First-principles data

tetragonal lead dioxide (PbO2) (I4/m, tetragonal) by SevenNet-0+D3(BJ) (machine-learned potential) → lowest zone-centre optic mode frequency (negative when imaginary) 43.40 cm-1
Zn3Al (C2/m), -2% biaxial strain in the (010) plane by r2SCAN → lowest zone-centre optic mode frequency (negative when imaginary) 85.58 cm-1